When monoclinic Pb₃H₂S₃Br₂ in No. 8 is calculated with r2SCAN+rVV10, the E_form is -0.60 eV per atom.
When monoclinic Li₄ScTeBr₅ in No. 12 is calculated with hybrid DFT (HSE06), the E_form is -1.61 eV per atom.
We ran DFT (r2SCAN) on tetragonal NaPb₂BrF₄ in No. 123 and found that its E_form is -2.40 eV per atom.
When tetragonal Cs₂SrBr₂Cl₂ in No. 139 is calculated with HSEsol, the E_form is -2.27 eV per atom.
We ran rev-vdW-DF2 on rhombohedral CsSnF₃ in No. 148 and found that its E_form is -2.55 eV per atom.
We ran DFT (r2SCAN) on rhombohedral NaAsTe₂ in No. 166 and found that its E_form is -0.41 eV per atom.
We ran r2SCAN+U on tetragonal MnSn₂O₆ in No. 113 and found that its E_form is -1.88 eV per atom.
We ran r2SCAN+rVV10 on BaHgO2 in R-3m and found that its E_form is -1.79 eV per atom.